First-principles data

Q: What does r²SCAN+rVV10 shifted to the HSE06 gap give for Sr$_5$P$_3$H [P6$_3$/mcm]?
A: The calculated onset above band gap is 0.42 eV, the onset of direct absorption at 10 per μm is 2.67 eV, the direct absorption at 589 nm is 3.0 per μm and the efficiency of an ideal solar cell 0.5 μm thick by direct absorption is 20.8 %.

Task: estimate the r²SCAN result for Ga4Al [P4/mmm].
Answer: interband ε2 (0.5 eV) 98, interband ε2 (0.75 eV) 89, interband ε2 (1 eV) 68, interband ε2 (1.25 eV) 50, interband ε2 (1.5 eV) 43 and interband ε2 (2 eV) 17

Q: What does r²SCAN+rVV10 give for GdSbSe [P4/nmm]?
A: The sizes of spin moments (with spin-orbit coupling, Gd) is 7.00 μB.

Task: estimate the HSE06 result for a nearest-neighbor Al$_{Ga}$–Be$_{i}$ pair in hexagonal gallium nitride.
Answer: net spin moment (charge +2) 0 μB

Q: What does PET-OMat-S (machine-learned potential) give for NbCo2Zn [Fm-3m] (+1.2% biaxial strain in the (001) plane)?
A: The lowest optical phonon at the zone centre (negative if imaginary) is 191.8 cm⁻¹.

Q: What does r²SCAN give for Nb$_{14}$WIn [P4/mmm]?
A: The resistivity times mean free path along worst axis is 8.93 ×10⁻¹⁶ Ω m².

Q: What does r²SCAN give for TlSe-type KInS$_2$ (calculated at 300 K)?
A: The lattice thermal conductivity (a) is 1.4 W/(m K), the lattice thermal conductivity (b) is 1.4 W/(m K) and the lattice thermal conductivity (c) is 5.2 W/(m K).

Task: estimate the r²SCAN result for Ba8RhAg2Au [P2/m].
Answer: energy of formation -0.29 eV per atom

Q: What does r²SCAN give for the (331) C15 HfCo$_2$ surface [Fd$\bar{3}$m]?
A: The work function is 3.88 eV.

Task: estimate the r²SCAN+rVV10 with HSE06 band edges result for interstitial W in I-Cu2WS4 [I-42m] (in the growth that favours it most).
Answer: formation energy with Fermi level at valence band top (charge 0) 5.72 eV and formation energy with Fermi level at valence band top (charge -1) 7.34 eV

Task: estimate the r²SCAN result for CoNiPd$_6$ [P4/mmm].
Answer: energy of formation 0.02 eV per atom

Task: estimate the r²SCAN result for Ti$_4$Co$_7$Ge$_6$ [Im$\bar{3}$m].
Answer: bulk modulus 174 GPa

Task: estimate the r²SCAN result for a neutral Pt vacancy in YPt8 [I4/mmm] (Pt-rich).
Answer: defect formation energy 0.56 eV

Task: estimate the r²SCAN result for YNi2Ga3 [P6/mmm].
Answer: unscreened plasma energy of free electrons 3.14 eV, least unscreened plasma energy over polarisations 2.32 eV, lowest plasmon 15.40 eV, plasmonic quality −ε1/ε2 at 633 nm 0.29, sunlight absorbed by an opaque piece 40 % and daylight through a 10 nm film 29 %

Q: What does r²SCAN+U give for Li$_3$Cu$_4$NiO$_8$ [C2/m]?
A: The mean Bader basin volume (Li) is 3.0 Å³, the mean Bader basin volume (Cu) is 8.7 Å³, the mean Bader basin volume (Ni) is 7.5 Å³ and the mean Bader basin volume (O) is 11.7 Å³.

Q: What does r²SCAN+rVV10 give for Sc4PBr5 [C2/m]?
A: The volume is 24.0 Å³ per atom.

Task: estimate the HSE06 result for Zr3PoCl7 [P1].
Answer: calculated least direct gap 1.20 eV and calculated band gap with spin-orbit coupling 1.11 eV

Task: estimate the r²SCAN result for the (0001) ZnTa$_3$S$_6$ surface [P6$_3$22].
Answer: surface energy 0.49 J/m²

Q: What does r²SCAN give for C40 chromium disilicide (remark: signs depend on the cell's orientation)?
A: The electrons' part of the Pockels coefficient (r41) is 0.00 pm/V.

Q: What does r²SCAN+U give for K$_2$NiP$_2$O$_6$ [R$\bar{3}$m]?
A: The distance to the next valence band of its spin is 0.29 eV.

Task: estimate the HSE06 result for Ge5Te4Se [I4/mmm].
Answer: calculated band gap 0.34 eV

Task: estimate the r²SCAN with HSE06 band edges result for a Si$_{B}$ center in Ga$_7$BN$_8$ [Cm] (under the most favorable growth conditions for the defect) (remark: Its formation energy is below zero at every Fermi level, so either the crystal takes up this defect in bulk, or a competing phase that would limit it isn't listed).
Answer: formation energy with Fermi level at valence band top (charge +1) -4.00 eV and formation energy with Fermi level at valence band top (charge 0) -0.63 eV

Task: estimate the r²SCAN result for SrIrGe [P-6m2].
Answer: volume 23.7 Å³ per atom

Q: What does r²SCAN+rVV10 give for TiSnTe6 [C2/m]?
A: The field gradient Vzz (Ti) is -3.74 ×10²¹ V/m², the field gradient's asymmetry (Ti) is 0.10, the quadrupole coupling size (Ti) is 22.4 MHz, the highest NQR line (Ti) is 4.79 MHz, the field gradient Vzz (Sn) is -17.0 ×10²¹ V/m² and the field gradient's asymmetry (Sn) is 0.19.

Task: estimate the r²SCAN result for Y5Rh19P12 [P-62m].
Answer: mean Bader charge (Y) 1.79 e, mean Bader charge (Rh) -0.27 e and mean Bader charge (P) -0.31 e

Q: What does HSE06+SOC give for Sr$_2$SnSe$_3$ [Immm]?
A: The undoped conductivity over relaxation time (900 K) is 0.00055 ×10¹⁸ per Ω m s.

Task: estimate the r²SCAN result for CaHf5N6 [C2/m].
Answer: field gradient Vzz (Ca) -0.35 ×10²¹ V/m², field gradient's asymmetry (Ca) 0.41, quadrupole coupling size (Ca) 0.347 MHz and highest NQR line (Ca) 0.073 MHz

Task: estimate the r²SCAN+SOC result for p-type conduction in Sn$_4$TeS$_3$ [Pm] (remark: The undoped crystal's own electrons and holes change the coefficient by 10 μV/K or more up to 10¹⁸ per cm³ at 600 K and up to 10¹⁹ at 900 K, and the second set's often at heavier doping and lower temperature too. Those values hang on the gap, and on giving electrons and holes the same relaxation time. r2SCAN usually makes a gap too narrow. HSE06 gives these bands a gap of 0.66 eV).
Answer: highest power factor over relaxation time (300 K) 6.4 ×10¹⁰ W/(m K² s), highest power factor over relaxation time (600 K) 12 ×10¹⁰ W/(m K² s) and highest power factor over relaxation time (900 K) 18 ×10¹⁰ W/(m K² s)

Task: estimate the r²SCAN result for Sr2Cu3Ga4Ge [P-4m2].
Answer: resistivity times mean free path along worst axis 27.6 ×10⁻¹⁶ Ω m²

Task: estimate the r²SCAN+rVV10 result for C$_{22}$H$_{14}$O [P$\bar{1}$].
Answer: energy above hull 179 meV/atom, cohesive energy 5.56 eV/atom and density 1.37 g/cm³

Task: estimate the r²SCAN result for iridium-193 Mössbauer spectra of IrPt$_7$ [Fm$\bar{3}$m].
Answer: isomer shift against Ir metal (Ir) -0.68 mm/s and quadrupole splitting (Ir) 0.00 mm/s

Task: estimate the r²SCAN result for Ba$_8$AuP$_5$ [I$\bar{4}$].
Answer: r2SCAN gap without the coupling 1.16 eV